Calculated properties

Re<sub>5</sub>Os<sub>4</sub>B (P6<sub>3</sub>/mmc, no. 194) by DFT (r2SCAN) → unit cell volume (20 atoms) 271.2 Å³, volume per atom 13.56 Å³